DFT results

## triclinic C₁₃H₉ClN₄OS [P-1]
r2SCAN+rVV10 results
energy separation between the two highest valence bands: 0.22 eV

## tetragonal Ta₅Cr₄Mo [P4/mmm], in the Ta₅W₄Mo lattice
PET-OMat-S (machine-learned potential) results
bulk modulus: 146 GPa

## trigonal La₂Pd₆Si [P-3m1]
DFT (r2SCAN) results
reflectivity (450 nm): 46 %
reflectivity (550 nm): 51 %
reflectivity (633 nm): 51 %
reflectivity (650 nm): 50 %

## Sr2Pd3InGe4 [P-4m2]
DFT (r2SCAN) results
partial DOS of Sr 4d states at EF per eV and Sr atom: 0.34
partial DOS of Pd 4d states at EF per eV and Pd atom: 0.29
partial DOS of In 5s states at EF per eV and In atom: 0.027
partial DOS of In 5p states at EF per eV and In atom: 0.16
partial DOS of Ge 4s states at EF per eV and Ge atom: 0.071
partial DOS of Ge 4p states at EF per eV and Ge atom: 0.51

## monoclinic Sr₂Zr₃O₈ [C2/m]
r2SCAN shifted to the HSE06 gap results
refractive index at 589 nm nearly parallel to a*: 1.86
principal refractive index at 589 nm (axis inclined 10° to c): 1.94
refractive index nb at 589 nm: 1.95

## trigonal SrRh₂As₂ [P3₂21]
PET-MAD-S 1.6 (machine-learned potential) results
minimum optical phonon frequency ω_min at the Γ point (imaginary modes negative): 73.36 1/cm

## orthorhombic NiGa₂Al₆ [Immm]
DFT (r2SCAN) results
absorption cross section per unit volume of a small sphere in water from 400 to 700 nm: 5.4 μm²/μm³
absorption cross section per unit volume of a small sphere in water from 700 to 1350 nm: 5.7 μm²/μm³

## BaCdBiF, (100) film, about 9 Å thick (on the ordered crystal's own axes), with As for the outermost Bi
hybrid DFT (HSE06) results
VBM depth below vacuum: 2.85 eV